{"formula": "FeHfNS₂", "sg": "P3m1, no. 156", "xc": "r2SCAN+rVV10", "unit cell volume [Å³]": 1294, "number of atoms in the cell": 80}
{"formula": "YZn5", "sg": "P6/mmm", "xc": "AM05", "unit cell volume [Å³]": 96.28, "number of atoms in the cell": 6, "volume per atom [Å³]": 16.05}